First-principles data

Q: What does HSE06 + SOC give for electrons in BBe$_{2}$F$_{2}$O$_{3}$Rb in #167?
A: The S (300 K, doping 1e+18 cm⁻³) is -416 uV/K, the S (300 K, doping 1e+19 cm⁻³) is -224 uV/K and the S (300 K, doping 1e+20 cm⁻³) is -73 uV/K.

Q: What does HSE06 + SOC give for electrons in In$_{2}$MoO$_{6}$ in #136?
A: The S (300 K, doping 1e+18 cm⁻³) is -454 uV/K, the S (300 K, doping 1e+19 cm⁻³) is -260 uV/K, the S (300 K, doping 1e+20 cm⁻³) is -99 uV/K and the S (300 K, doping 1e+21 cm⁻³) is -29 uV/K.

Task: estimate the HSE06 + SOC result for electrons in Bi2ZnO4 in C2/m.
Answer: S (300 K, doping 1e+18 cm⁻³) -460 uV/K, S (300 K, doping 1e+19 cm⁻³) -267 uV/K, S (300 K, doping 1e+20 cm⁻³) -107 uV/K and S (300 K, doping 1e+21 cm⁻³) -25 uV/K

Task: estimate the r²SCAN + SOC result for electrons in orthorhombic CaF$_{2}$.
Answer: S (300 K, doping 1e+18 cm⁻³) -446 uV/K, S (300 K, doping 1e+19 cm⁻³) -258 uV/K, S (300 K, doping 1e+20 cm⁻³) -128 uV/K and S (300 K, doping 1e+21 cm⁻³) -46 uV/K

Task: estimate the r²SCAN + SOC result for holes in pseudocubic Si3P4 in P-43m (remark: The undoped crystal's own electrons and holes change the coefficient by 10 μV/K or more up to 10¹⁸ per cm³ at 600 K and up to 10¹⁹ at 900 K, and the second set's often at heavier doping and lower temperature too. Those values hang on the gap, and on giving electrons and holes the same relaxation time. r2SCAN usually makes a gap too narrow. HSE06 gives these bands a gap of 1.02 eV).
Answer: S (300 K, doping 1e+18 cm⁻³) 604 uV/K, S (300 K, doping 1e+19 cm⁻³) 411 uV/K, S (300 K, doping 1e+20 cm⁻³) 239 uV/K and S (300 K, doping 1e+21 cm⁻³) 89 uV/K

Q: What does HSE06 + SOC give for holes in Ag$_{2}$O$_{6}$PV in #12 (remark: The holes are so heavy that they may hop rather than move in bands, which the calculation assumes)?
A: The S (300 K, doping 1e+18 cm⁻³) is 711 uV/K, the S (300 K, doping 1e+19 cm⁻³) is 513 uV/K, the S (300 K, doping 1e+20 cm⁻³) is 319 uV/K and the S (300 K, doping 1e+21 cm⁻³) is 144 uV/K.

Q: What does HSE06 + SOC give for holes in BaAgInSe3 in P21/m?
A: The S (300 K, doping 1e+18 cm⁻³) is 514 uV/K, the S (300 K, doping 1e+19 cm⁻³) is 319 uV/K, the S (300 K, doping 1e+20 cm⁻³) is 147 uV/K and the S (300 K, doping 1e+21 cm⁻³) is 15 uV/K.

Q: What does r²SCAN + SOC give for holes in corundum (Al$_{2}$O$_{3}$)?
A: The S (300 K, doping 1e+18 cm⁻³) is 749 uV/K, the S (300 K, doping 1e+19 cm⁻³) is 551 uV/K, the S (300 K, doping 1e+20 cm⁻³) is 358 uV/K and the S (300 K, doping 1e+21 cm⁻³) is 183 uV/K.

Task: estimate the HSE06 + SOC result for electrons in Ga$_{5}$La$_{3}$O$_{14}$Si in #143.
Answer: S (300 K, doping 1e+18 cm⁻³) -380 uV/K, S (300 K, doping 1e+19 cm⁻³) -192 uV/K and S (300 K, doping 1e+20 cm⁻³) -56 uV/K

Task: estimate the HSE06 + SOC result for holes in Mg$_{2}$O$_{4}$Sn in #55.
Answer: S (300 K, doping 1e+18 cm⁻³) 602 uV/K, S (300 K, doping 1e+19 cm⁻³) 407 uV/K, S (300 K, doping 1e+20 cm⁻³) 237 uV/K and S (300 K, doping 1e+21 cm⁻³) 134 uV/K

Q: What does r²SCAN + SOC give for electrons in Y3GaO6 in Cmc21?
A: The S (300 K, doping 1e+18 cm⁻³) is -401 uV/K, the S (300 K, doping 1e+19 cm⁻³) is -210 uV/K and the S (300 K, doping 1e+20 cm⁻³) is -68 uV/K.

Q: What does r²SCAN + SOC give for electrons in Ba$_{2}$CaO$_{3}$ in #164?
A: The S (300 K, doping 1e+18 cm⁻³) is -523 uV/K, the S (300 K, doping 1e+19 cm⁻³) is -326 uV/K, the S (300 K, doping 1e+20 cm⁻³) is -146 uV/K and the S (300 K, doping 1e+21 cm⁻³) is -38 uV/K.

Q: What does HSE06 + SOC give for electrons in Bi$_{4}$O$_{7}$ in #2?
A: The S (300 K, doping 1e+18 cm⁻³) is -535 uV/K, the S (300 K, doping 1e+19 cm⁻³) is -337 uV/K, the S (300 K, doping 1e+20 cm⁻³) is -150 uV/K and the S (300 K, doping 1e+21 cm⁻³) is -32 uV/K.

Q: What does r²SCAN + SOC give for holes in TeSe3O in P1 (remark: The undoped crystal's own electrons and holes change the coefficient by 10 μV/K or more up to 10¹⁸ per cm³ at 900 K, and the second set's often at heavier doping and lower temperature too. Those values hang on the gap, and on giving electrons and holes the same relaxation time. r2SCAN usually makes a gap too narrow. HSE06 gives these bands a gap of 1.97 eV)?
A: The S (300 K, doping 1e+18 cm⁻³) is 613 uV/K, the S (300 K, doping 1e+19 cm⁻³) is 417 uV/K, the S (300 K, doping 1e+20 cm⁻³) is 231 uV/K and the S (300 K, doping 1e+21 cm⁻³) is 82 uV/K.

Task: estimate the r²SCAN + SOC result for electrons in Ba2LaSnS5 in Cmc21 (remark: The undoped crystal's own electrons and holes change the coefficient by 10 μV/K or more up to 10²¹ per cm³ at 300 K, up to 10²¹ at 600 K and up to 10²¹ at 900 K, and the second set's often at heavier doping and lower temperature too. Those values, of which some even have their sign reversed, hang on the overlap, and on giving electrons and holes the same relaxation time. r2SCAN can close a real gap. HSE06 gives these bands no gap).
Answer: S (300 K, doping 1e+18 cm⁻³) 2 uV/K, S (300 K, doping 1e+19 cm⁻³) 2 uV/K, S (300 K, doping 1e+20 cm⁻³) 3 uV/K and S (300 K, doping 1e+21 cm⁻³) 6 uV/K

Q: What does HSE06 + SOC give for electrons in GeO$_{5}$Y$_{2}$ in #14?
A: The S (300 K, doping 1e+18 cm⁻³) is -399 uV/K, the S (300 K, doping 1e+19 cm⁻³) is -209 uV/K and the S (300 K, doping 1e+20 cm⁻³) is -67 uV/K.

Q: What does HSE06 + SOC give for electrons in CuScSi in #62?
A: The S (300 K, doping 1e+18 cm⁻³) is 8 uV/K, the S (300 K, doping 1e+19 cm⁻³) is 8 uV/K, the S (300 K, doping 1e+20 cm⁻³) is 6 uV/K and the S (300 K, doping 1e+21 cm⁻³) is -12 uV/K.

Q: What does r²SCAN + SOC give for electrons in O$_{9}$Te$_{2}$V$_{2}$ in #43 (remark: The electrons are so heavy that they may hop rather than move in bands, which the calculation assumes)?
A: The S (300 K, doping 1e+18 cm⁻³) is -732 uV/K, the S (300 K, doping 1e+19 cm⁻³) is -533 uV/K, the S (300 K, doping 1e+20 cm⁻³) is -335 uV/K and the S (300 K, doping 1e+21 cm⁻³) is -137 uV/K.

Q: What does r²SCAN + SOC give for holes in LaAg(CO3)2 in C2/c (remark: The holes are so heavy that they may hop rather than move in bands, which the calculation assumes)?
A: The S (300 K, doping 1e+18 cm⁻³) is 826 uV/K, the S (300 K, doping 1e+19 cm⁻³) is 628 uV/K, the S (300 K, doping 1e+20 cm⁻³) is 429 uV/K and the S (300 K, doping 1e+21 cm⁻³) is 228 uV/K.

Task: estimate the r²SCAN + SOC result for electrons in CaS$_{3}$Sr$_{2}$ in #164.
Answer: S (300 K, doping 1e+18 cm⁻³) -498 uV/K, S (300 K, doping 1e+19 cm⁻³) -303 uV/K, S (300 K, doping 1e+20 cm⁻³) -127 uV/K and S (300 K, doping 1e+21 cm⁻³) -33 uV/K

Task: estimate the HSE06 + SOC result for electrons in NaCaAlF6 in P321.
Answer: S (300 K, doping 1e+18 cm⁻³) -422 uV/K, S (300 K, doping 1e+19 cm⁻³) -230 uV/K and S (300 K, doping 1e+20 cm⁻³) -78 uV/K

Q: What does HSE06 give for electrons in NdOSbZn in #129?
A: The S (300 K, doping 1e+18 cm⁻³) is -336 uV/K, the S (300 K, doping 1e+19 cm⁻³) is -157 uV/K, the S (300 K, doping 1e+20 cm⁻³) is -46 uV/K and the S (300 K, doping 1e+21 cm⁻³) is -39 uV/K.

Q: What does HSE06 + SOC give for electrons in Ag$_{3}$BO$_{3}$ in #167?
A: The S (300 K, doping 1e+18 cm⁻³) is -425 uV/K, the S (300 K, doping 1e+19 cm⁻³) is -232 uV/K and the S (300 K, doping 1e+20 cm⁻³) is -79 uV/K.

Task: estimate the r²SCAN + SOC result for electrons in AsP$_{3}$Si$_{2}$Zn$_{2}$ in #5.
Answer: S (300 K, doping 1e+18 cm⁻³) -479 uV/K, S (300 K, doping 1e+19 cm⁻³) -286 uV/K, S (300 K, doping 1e+20 cm⁻³) -123 uV/K and S (300 K, doping 1e+21 cm⁻³) -34 uV/K

Q: What does HSE06 + SOC give for electrons in AgAlS$_{4}$Si in #82?
A: The S (300 K, doping 1e+18 cm⁻³) is -391 uV/K, the S (300 K, doping 1e+19 cm⁻³) is -204 uV/K, the S (300 K, doping 1e+20 cm⁻³) is -102 uV/K and the S (300 K, doping 1e+21 cm⁻³) is -47 uV/K.

Task: estimate the HSE06 + SOC result for electrons in AsIn$_{3}$Te$_{4}$Zn in #1.
Answer: S (300 K, doping 1e+18 cm⁻³) -210 uV/K, S (300 K, doping 1e+19 cm⁻³) -71 uV/K and S (300 K, doping 1e+20 cm⁻³) -49 uV/K

Task: estimate the r²SCAN + SOC result for holes in Zr3SnO8 in P-43m.
Answer: S (300 K, doping 1e+18 cm⁻³) 834 uV/K, S (300 K, doping 1e+19 cm⁻³) 635 uV/K, S (300 K, doping 1e+20 cm⁻³) 437 uV/K and S (300 K, doping 1e+21 cm⁻³) 242 uV/K

Task: estimate the HSE06 + SOC result for holes in Ag$_{2}$BeGeO$_{4}$ in #82.
Answer: S (300 K, doping 1e+18 cm⁻³) 779 uV/K, S (300 K, doping 1e+19 cm⁻³) 581 uV/K, S (300 K, doping 1e+20 cm⁻³) 383 uV/K and S (300 K, doping 1e+21 cm⁻³) 188 uV/K

Q: What does HSE06 + SOC give for electrons in AgMg2GaS4 in I-42m?
A: The S (300 K, doping 1e+18 cm⁻³) is -312 uV/K, the S (300 K, doping 1e+19 cm⁻³) is -134 uV/K and the S (300 K, doping 1e+20 cm⁻³) is -36 uV/K.

Task: estimate the r²SCAN + SOC result for electrons in BeS$_{2}$Zn in #115.
Answer: S (300 K, doping 1e+18 cm⁻³) -466 uV/K, S (300 K, doping 1e+19 cm⁻³) -273 uV/K, S (300 K, doping 1e+20 cm⁻³) -115 uV/K and S (300 K, doping 1e+21 cm⁻³) -36 uV/K

Task: estimate the r²SCAN + SOC result for electrons in LaMgSn$_{2}$ in #121 (remark: The undoped crystal's own electrons and holes change the coefficient by 10 μV/K or more up to 10²¹ per cm³ at 300 K, up to 10²¹ at 600 K and up to 10²¹ at 900 K, and the second set's often at heavier doping and lower temperature too. Those values, of which some even have their sign reversed, hang on the overlap, and on giving electrons and holes the same relaxation time. r2SCAN can close a real gap. HSE06 gives these bands no gap).
Answer: S (300 K, doping 1e+18 cm⁻³) 4 uV/K, S (300 K, doping 1e+19 cm⁻³) 3 uV/K, S (300 K, doping 1e+20 cm⁻³) 2 uV/K and S (300 K, doping 1e+21 cm⁻³) -5 uV/K

Q: What does HSE06 + SOC give for holes in SnSr$_{2}$ in #62?
A: The S (300 K, doping 1e+18 cm⁻³) is 429 uV/K, the S (300 K, doping 1e+19 cm⁻³) is 238 uV/K, the S (300 K, doping 1e+20 cm⁻³) is 91 uV/K and the S (300 K, doping 1e+21 cm⁻³) is 13 uV/K.